According to a learned potential, harmonic, at constant volume, without any electrons' part, on a structure that the potential relaxed and DFT didn't, LaCd11Zn in C2/m (element: La) has a harmonic heat capacity at 298 K by a learned potential of 318 J/(mol K).

At the PET-MAD, harmonic, at constant volume, on a structure that the potential relaxed and DFT didn't level, Ga3Sc2N5 in Pmn21, #31 shows a harmonic heat capacity at 298 K by a learned potential of 181 J/(mol K).

According to a learned potential, harmonic, at constant volume, without any electrons' part, on a structure that the potential relaxed and DFT didn't, Ba23HgSb8B8O24 in P3m1, #156 has a harmonic heat capacity at 298 K by a learned potential of 1274 J/(mol K).

According to PET-MAD, harmonic, at constant volume, on a structure that the potential relaxed and DFT didn't, La2Zn2S5 in Pnma has a harmonic heat capacity at 298 K by a learned potential of 208.8 J/(mol K).

According to PET-MAD, harmonic, at constant volume, on a structure that the potential relaxed and DFT didn't, Rh2OS2 in P3221 has a harmonic heat capacity at 298 K by a learned potential of 100.5 J/(mol K).

At the a learned potential, harmonic, at constant volume, on a structure that the potential relaxed and DFT didn't level, OsSiTe in Pmn21, #31 (element: Te) shows a harmonic heat capacity at 298 K by a learned potential of 67.5 J/(mol K).

According to a learned potential, harmonic, at constant volume, without any electrons' part, on a structure that the potential relaxed and DFT didn't, Mo5O12 in Pbcn, #60 has a harmonic heat capacity at 298 K by a learned potential of 314 J/(mol K).

At the PET-MAD, harmonic, at constant volume, on a structure that the potential relaxed and DFT didn't level, BiY2O5 in P-1, #2 shows a harmonic heat capacity at 298 K by a learned potential of 163.2 J/(mol K).

According to PET-MAD, harmonic, at constant volume, on a structure that the potential relaxed and DFT didn't, La2SnO5 in C2/m has a harmonic heat capacity at 298 K by a learned potential of 164.8 J/(mol K).

In experiments on SiO2 (low tridymite), the heat capacity is 44.7 J/(mol K) (298 K). At the a learned potential, harmonic, at constant volume, without any electrons' part, on a structure that the potential relaxed and DFT didn't level, SiO2 in I-43m shows a harmonic heat capacity at 298 K by a learned potential of 43.8 J/(mol K).

According to a learned potential, harmonic, at constant volume, on a structure that the potential relaxed and DFT didn't, SnSr3Te4 in Cmmm, #65 has a harmonic heat capacity at 298 K by a learned potential of 196.0 J/(mol K).

At the a learned potential, harmonic, at constant volume, without any electrons' part, on a structure that the potential relaxed and DFT didn't level, ZnOs2Ti3 in P4/mmm, #123 (element: Ti) shows a harmonic heat capacity at 298 K by a learned potential of 136.8 J/(mol K).

At the PET-MAD, harmonic, at constant volume, on a structure that the potential relaxed and DFT didn't level, TiMg3O5 in Cmcm, #63 shows a harmonic heat capacity at 298 K by a learned potential of 164.7 J/(mol K).

At the PET-OMat, harmonic, at constant volume, on a structure that the potential relaxed and DFT didn't level, GaFeB in Cmmm, #65 shows a harmonic heat capacity at 298 K by a learned potential of 59.4 J/(mol K).

At the PET-MAD, harmonic, at constant volume, on a structure that the potential relaxed and DFT didn't level, LaScC2 in C2/m shows a harmonic heat capacity at 298 K by a learned potential of 82.4 J/(mol K).

According to PET-MAD, harmonic, at constant volume, on a structure that the potential relaxed and DFT didn't, ZnPdNa in P2/m, #10 has a harmonic heat capacity at 298 K by a learned potential of 72.3 J/(mol K).